Simulation summary

formula, space group, case, theory, Curie temperature from energy mapping [K], experimental value
CoFe2O4, Imma, transition: Curie, "r2SCAN+U fit to orders, Monte Carlo", 715, "CoFe2O4 (spinel, Fd-3m): Curie temperature = 793 K (approximate)"
Fe₂O₃, Imma, transition: Curie, "r2SCAN+U fit to orders, Monte Carlo", 830, Fe2O3 (γ): Curie temperature = 870 K (powder)
MnNa₂F₄, P1, transition: Curie, "r2SCAN fit to orders, Monte Carlo", 40, -
TiMn₂O₆, P1, transition: Curie, "r2SCAN+rVV10 fit to orders, Monte Carlo", 22, -
FeOF, Cm, transition: Curie, "r2SCAN+U fit to orders, Monte Carlo", 422, -
inverse spinel NiFe2O4, Imma, transition: Curie, "r2SCAN+U fit to orders, Monte Carlo", 718, "NiFe2O4 (trevorite, Fd-3m): Curie temperature = 585 °C"
Mn₇NiO₁₂, C2/c, transition: Curie, "r2SCAN+U fit to orders, Monte Carlo", 140, -